* In₂Ga₂AsP₃ in P3m1, at the lattice parameters of In₂Al₂AsP₃: rSCAN computed minimum direct energy gap 0.469 eV
* rocksalt RbI, structure from r2SCAN with the rVV10 vdW correction: r2SCAN+rVV10 with independent particles and G0W0's gap, at 589 nm refractive index 1.64, Δn 0.000 [experiment: refractive index = 1.6672 (rock-salt, at 486 nm)]